Calculated properties

We ran r2SCAN on the Ga–Sn exchange defect in La$_2$Au$_3$Ga$_4$Sn (space group P$\bar{4}$m2, #115) (charge: 0) and found that its formation energy of a pair of neighbouring anti-site defects is -0.04 eV.

When the Cd–Mg exchange defect in MgCd$_3$Te$_4$ (space group P$\bar{4}$3m, #215) (charge: 0) is calculated with r2SCAN+rVV10, the formation energy of a pair of neighbouring anti-site defects is -0.01 eV.

We ran r2SCAN on Ag and In on each other's sites in AgAu9In2 (space group P4/mmm) (charge: 0) and found that its formation energy of a pair of neighbouring anti-site defects is -0.13 eV.

We ran r2SCAN on Ag and Au on each other's sites in Ag6Au (space group R-3m) (charge: 0) and found that its formation energy of a pair of neighbouring anti-site defects is 0.01 eV.